Calculated properties

Zr6C3ON2 in C2/m was studied in r2SCAN, where its volume of the conventional unit cell equals 302.2 Å³, its number of formula units Z equals 2 and its volume per atom equals 12.59 Å³.

Hf2OsIn3 in P63/mmc was studied in HISS, where its unit-cell volume equals 235.4 Å³, its number of formula units Z equals 2 and its volume per atom equals 19.62 Å³.

Within MACE-MPA-0 (machine-learned potential), Pb2HfTiO6 in P4mm is found to have a volume of the conventional unit cell of 138.2 Å³ and a number of atoms in the cell of 10.

Within r2SCAN+rVV10, Ba3Se5Zr in P63/mcm, no. 193 is found to have a unit cell volume (18 atoms) of 511.9 Å³.

Within r2SCANh, AlInNa2Sn4 in P21, no. 4 is found to have a volume of the conventional unit cell of 454.6 Å³ and a number of formula units Z of 2.

cubic CsPbF3 in Pm-3m was studied in r2SCAN, where its cell volume V (5 atoms) equals 112.8 Å³ and its volume per atom equals 22.57 Å³.

Cs2PdSe2 in Immm was studied in LDA, where its unit cell volume equals 299.2 Å³ and its number of formula units Z equals 2.

Within r2SCAN, SrPt3Ga2 in P6/mmm is found to have a cell volume (Z = 1) of 110.2 Å³ and a volume per atom of 18.36 Å³.